DFT results

Task: estimate the r²SCAN result for amorphous ZrO2 covered by crystalline Nb3ScN4, with 2 O/nm² at the interface (remark: a learned potential made the glass; this method failed its lab check).
Answer: EWF 4.258 eV

Task: estimate the r²SCAN result for the (10-1) facet of La2NiAgZn in #11 (outermost layer La, subsurface Ag).
Answer: half the trace of the surface stress tensor (tensile positive) 0.0 N/m

Q: What does HSE give for ZnMnO3 in C2/m?
A: The computed smallest direct gap is 3.46 eV.

Task: estimate the r²SCAN+U result for NiAlCrO4 in P41 (at 300 K).
Answer: cubic anharmonic force as a percentage of the harmonic force at classical thermal displacements 14, 100 × τ_4ph⁻¹/τ_total⁻¹ for heat-carrying modes 3 and coherence contribution to lattice thermal conductivity in percent 6